Computed values

orthorhombic SrLa2SnN4 (Cmcm, orthorhombic); r²SCAN; mean Bader basin volume (Sr): 19.3 Å³; mean Bader basin volume (La): 19.5 Å³; mean Bader basin volume (Sn): 14.9 Å³; mean Bader basin volume (N): 18.1 Å³
cubic LiScNiSi (F-43m, cubic); GGA-PBEsol; lowest optical phonon at the zone centre (negative if imaginary): 218.3 cm⁻¹